Q: What does HSE12 give for the (100) face of Cs2PtF4Cl2 [I4/mmm, tetragonal] (film thickness 13.9 Å)?
A: The calculated energy band gap is 4.2 eV.

Task: estimate the r2SCAN with the coupling to phonons result for Y2NiBeSi2 [Pmm2, orthorhombic] (spin-orbit: if heavy).
Answer: Sommerfeld constant from r2SCAN with any spin-orbit coupling correction included 9.06 mJ/(mol K²)

Q: What does r2SCAN meta-GGA give for Ba3Cu4Al4 [I-43m]?
A: The Ba 5d projected DOS at the Fermi level (states/eV per Ba atom) is 1.68, the Cu 3d projected DOS at the Fermi level (states/eV per Cu atom) is 0.15 and the Al 3p projected DOS at the Fermi level (states/eV per Al atom) is 1.07.

Task: estimate the r2SCAN+U+rVV10 result for AgMnCl5 [Cc, monoclinic].
Answer: energy separation to the next valence band of the same spin 0.15 eV

Task: estimate the r2SCAN meta-GGA result for HfPd [Pm-3m, cubic].
Answer: interband part of Im ε(ω) at a photon energy of 0.5 eV 57, interband part of Im ε(ω) at a photon energy of 0.75 eV 50, interband part of Im ε(ω) at a photon energy of 1 eV 20, interband part of Im ε(ω) at a photon energy of 1.25 eV 10, interband part of Im ε(ω) at a photon energy of 1.5 eV 11 and interband part of Im ε(ω) at a photon energy of 2 eV 8.0

Q: What does r2SCAN meta-GGA give for Ni12Al3Si [P4/mmm, tetragonal]?
A: The intraband plasma frequency is 3.21 eV, the Fermi velocity vF (rms) is 2.67 ×10⁵ m/s, the interconnect figure of merit ρλ is 15.2 ×10⁻¹⁶ Ω m², the lowest plasma frequency ωp is 2.89 eV, the maximum plasma energy ħω_p is 3.36 eV and the product of bulk resistivity and mean free path (ρ0λ) along the optimal axis is 14.0 ×10⁻¹⁶ Ω m².

Q: What does r2SCAN meta-GGA give for rock-salt HfC [Fm-3m, cubic]?
A: The shear modulus is 195 GPa and the Young's modulus is 463 GPa.
Experimentally, HfC (Fm-3m) has a shear modulus of 179 GPa (rock salt) and a Young's modulus of 460 GPa.

Q: What does r2SCAN meta-GGA give for Na2H4Te2O7 [P-1]?
A: The hole mass 2° off [101] is 2.3 mₑ, the hole effective mass at 25 degrees from the direction perpendicular to the bc plane is 9.0 mₑ and the effective hole mass along a direction 13 degrees from the crystallographic b axis is 13 mₑ.